Calculated properties

H3C–Si(NH)–O–Si(O)–OCH3 surface dimer at a strain of +1.5% / DFT-PBE / combined strain and steric hindrance energy: 1.24 eV per dimer / ionisation energy: 3.68 eV
H–Si–CH2–Si(O)–OCH3 dimer under +1.5% strain / DFT-PBE / combined strain and steric hindrance energy: 0.88 eV per dimer / ionisation energy: 3.58 eV
H-Si(NH)-Si-NH2 dimer (applied strain: +1%) / DFT-PBE / combined strain and steric hindrance energy: 1.16 eV per dimer / ionisation energy: 4.06 eV
surface of H2N–Si–Si(NH)–Br dimers strained by +1.5% / DFT-PBE / combined strain and steric hindrance energy: 0.94 eV per dimer / ionisation energy: 4.69 eV
NC–Si(NH)–O–Si–Br dimers at +1% strain / DFT-PBE / combined strain and steric hindrance energy: 1.06 eV per dimer / ionisation energy: 6.69 eV